Calculated properties

formula; symmetry; case; method; remark; result
Ti₂CrPt; P4/mmm, #123; -; r²SCAN; -; "11 component of the elastic stiffness tensor in Voigt notation 247 GPa; 12 component of the elastic stiffness tensor in Voigt notation 134 GPa; 13 component of the elastic stiffness tensor in Voigt notation 119 GPa; 33 component of the elastic stiffness tensor in Voigt notation 299 GPa; 44 component of the elastic stiffness tensor in Voigt notation 75.2 GPa; 66 component of the elastic stiffness tensor in Voigt notation 82.1 GPa"
Tb₃Al; Pm-3m, #221; -; r²SCAN; metallic, and in good metals electrons carry most of the heat; "Pugh's ratio B/G 1.45; longitudinal sound velocity 3.56 km s⁻¹; S-wave velocity VS 2.13 km s⁻¹; mean sound velocity vm 2.36 km s⁻¹; Debye temperature 234 K; minimum lattice contribution to the thermal conductivity 0.48 W/(m K)"
Ta₂Co₃Ru₃; Fmmm, #69; -; optPBE-vdW; -; cell volume per atom 13.6 A^3/atom
TaHfMoRh; P4mm, #99; at the lattice parameters of TaNbMoRh; HSEsol; doubtful; Fermi-surface average of vF 3.676 10⁵ m/s